Computed values

Formula; Space group; System; Method; Work function [eV]
TiCoAl; P63/mmc; (10-10) surface, 7.2 Å film; HSE06; 3.22